Task: estimate the PBEsol+DMFT result for HfFe4Zr (space group F-43m) (+2% uniaxial strain along [001]).
Answer: Sommerfeld coefficient γ 53.838 mJ/(mol K²)

Task: estimate the PBEsol+DMFT result for intermetallic Co2Ni3Ru (space group P4/mmm).
Answer: Sommerfeld coefficient γ 84.12 mJ/(mol K²)